First-principles data

HgSbF$_6$ [P4$_2$/mcm, tetragonal] / r2SCAN / theoretical smallest direct gap: 0.67 eV / theoretical band gap with SOC: 0.39 eV
Sn$_2$IF$_3$ [C222$_1$, orthorhombic] / HSE06 / theoretical smallest direct gap: 3.46 eV / theoretical band gap with SOC: 3.17 eV / theoretical smallest direct gap including spin–orbit coupling (SOC): 3.34 eV
RhVSe$_4$ [Cm, monoclinic] / HSE06 / theoretical smallest direct gap: 0.38 eV / theoretical band gap with SOC: 0.09 eV / theoretical smallest direct gap including spin–orbit coupling (SOC): 0.32 eV
TlAsO4 [Cmcm] / HSE06 / theoretical smallest direct gap: 2.45 eV / theoretical band gap with SOC: 2.05 eV
AgInSnTe$_4$ [I$\bar{4}$, tetragonal] / HSE06 / theoretical smallest direct gap: 1.31 eV / theoretical band gap with SOC: 1.00 eV / theoretical smallest direct gap including spin–orbit coupling (SOC): 1.00 eV
CsUPuO$_6$ [Imma, orthorhombic] / HSE06 / theoretical smallest direct gap: 2.60 eV
potassium tetrachloroiodate [I4/mcm, tetragonal] / HSE06 / theoretical smallest direct gap: 3.43 eV / theoretical band gap with SOC: 3.31 eV / theoretical smallest direct gap including spin–orbit coupling (SOC): 3.31 eV
BiI3-type vanadium(III) bromide / HSE06 / theoretical smallest direct gap: 2.52 eV
Bi$_2$MgS$_4$ [C2/m, monoclinic] / HSE06 / theoretical smallest direct gap: 2.46 eV / theoretical band gap with SOC: 1.80 eV / theoretical smallest direct gap including spin–orbit coupling (SOC): 1.91 eV
sodium hydrogen selenate [P2$_1$/c, monoclinic] / HSE06 / theoretical smallest direct gap: 5.86 eV / theoretical band gap with SOC: 5.84 eV
beta-strontium cyanamide / HSE06 / theoretical smallest direct gap: 5.33 eV
RbHTeOF4 [C2/c] / HSE06 / theoretical smallest direct gap: 6.83 eV / theoretical band gap with SOC: 6.53 eV / theoretical smallest direct gap including spin–orbit coupling (SOC): 6.73 eV
Mg$_6$MnO$_8$ [Fm$\bar{3}$m, cubic] / HSE06 / theoretical smallest direct gap: 4.66 eV
K$_2$NiWO$_2$(PO$_4$)$_2$ [P4$_1$2$_1$2, tetragonal] / HSE06 / theoretical smallest direct gap: 4.41 eV / theoretical band gap with SOC: 4.28 eV
Ba$_5$O(PO$_4$)$_3$ [P6$_3$/m, hexagonal] / HSE06 / theoretical smallest direct gap: 3.17 eV
Rb$_3$VO(CO$_3$)(O$_2$)$_2$ [Cm, monoclinic] / HSE06 / theoretical smallest direct gap: 4.23 eV / theoretical band gap with SOC: 4.13 eV
ordered Cs$_{0.6}$Rb$_{0.4}$Br [C2/m, monoclinic] / HSE06 / theoretical smallest direct gap: 5.53 eV / theoretical band gap with SOC: 5.35 eV / theoretical smallest direct gap including spin–orbit coupling (SOC): 5.35 eV
C$_{13}$H$_{12}$O$_6$ [P2$_1$, monoclinic] / HSE06 / theoretical smallest direct gap: 5.05 eV / theoretical band gap with SOC: 5.04 eV
dysprosium(III) sulfide [Pnma, orthorhombic] / r2SCANh (remark: 4f levels left out) / theoretical smallest direct gap: 1.59 eV [experiment: band gap 1.77 eV (orthorhombic)]
Mn$_2$ZrF$_8$ [C2/m, monoclinic] / HSE06 / theoretical smallest direct gap: 5.64 eV
Rb$_2$PbSnCl$_6$ [P2$_1$/c, monoclinic] / HSE06 / theoretical smallest direct gap: 2.65 eV / theoretical band gap with SOC: 1.96 eV / theoretical smallest direct gap including spin–orbit coupling (SOC): 1.96 eV
Hf$_3$SiO$_8$ [I$\bar{4}$2m, tetragonal] / HSE06 / theoretical smallest direct gap: 6.60 eV
Bi$_2$MoO$_6$ [Cmce, orthorhombic] / GW (G₀W₀@r2SCAN) / theoretical smallest direct gap: 1.09 eV / Z$_{VBM}$: 0.72 / Z factor at the conduction band edge: 0.75 / theoretical band gap with SOC: 1.07 eV / theoretical smallest direct gap including spin–orbit coupling (SOC): 1.07 eV [experiment: Bi2MoO6 (Pca21): band gap 2.6 eV]
Li$_2$PdC$_2$ [P$\bar{3}$m1, trigonal] / HSE06 / theoretical smallest direct gap: 0.99 eV / ρ: 3.62 g/cc / energy relative to the most stable decomposition products: 125 meV per atom